Cu2SbTe (P-6m2); r2SCAN; hyperbolic spectral bandwidth Δ(ħω) 0.00 eV; average interband dielectric loss factor ε″ over the 800–2500 nm band 38
Ni11AgZnSb3 (P4mm); PBEsol; density of electronic states g(E) within roughly 0.4 eV on either side of the Fermi level 0.783 states/eV per atom
CsLaSe2 (P-3m1), at the lattice parameters of CsYSe2; RS-DDH; theoretical minimum vertical band gap 3.268 eV
Pu2Br2Cl3 (C2/m); r²SCAN+U; volume 27.1 Å3/atom
MgHf2Au6 (C2/m); r2SCAN; theoretical band gap including spin-orbit coupling 0.00 eV
Na3Sr2SbO6 (C2/m); r2SCAN; effective electron mass at 4° to the [101] direction 0.38 mₑ; electron effective mass along the b axis 0.42 mₑ; effective electron mass at 2° to the [10−1] direction 0.45 mₑ
MgLaAuGa (F-43m); PBEsol; lowest optical-branch frequency at the BZ center (negative for an imaginary mode) 77.10 1/cm
SrSi6N8 (Imm2); r2SCAN; per-axis rms displacement of Sr atoms from equilibrium at 0 K 0.048 angstrom; per-axis rms displacement of Si atoms from equilibrium at 0 K 0.039 angstrom; per-axis rms displacement of N atoms from equilibrium at 0 K 0.051 angstrom